crystal & symmetry & system & functional & largest shift of a host atom [Å] \\
\hline
MgYAu2 & P4/mmm & neutral Au vacancy, 32-atom cell & r2SCAN & 0.194 \\